First-principles data

formula; symmetry; system; theory; remark; result
amorphous S40As37Sb23; -; -; r2SCAN meta-GGA; a learned potential made the glass; ε(0) 16.9
Ca2 Ir1 O5 Sr1; Immm; -; r2SCAN shifted to the HSE06 gap; -; "ε_inf 15.1; long-wavelength birefringence 3.911; double refraction for 589 nm light 2.093; direct absorption onset at α = 1 μm⁻¹ 1.05 eV; calculated E_onset − Eg 0.10 eV"
Br1 O4 Tb1 W1; P-1; -; r2SCAN meta-GGA; -; formation energy -2.75 eV/atom
cubic AlP(100)/tetragonal ZrO2(001); -; -; r2SCAN+rVV10; -; "work of separation W_sep 1.45 J/m2; shortest interfacial contact distance 1.69 Å; interface dipole potential step ΔV 1.59 eV"
Mn1 Pt2 Rh1; P4/mmm; -; r2SCAN meta-GGA; -; magnetic moment per atom 0.00 μB/atom
hexagonal La2O3; P-3m1; oxygen divacancy (VO–VO); HSE06 hybrid DFT; v_O–v_O(+4) may not be converged; "(4+/3+) defect level above the top of the valence band 3.16 eV; (4+/3+) defect level below the bottom of the conduction band 2.15 eV"
N2 S1 Te2 Y4; C2/m; -; r2SCAN meta-GGA; -; formation energy -1.96 eV/atom
Sr2MgSn6; P-3m1; -; r2SCAN meta-GGA; -; "partial DOS of Sr 4d states at EF per eV and Sr atom 0.26; partial DOS of Sn 5s states at EF per eV and Sn atom 0.065; partial DOS of Sn 5p states at EF per eV and Sn atom 0.41"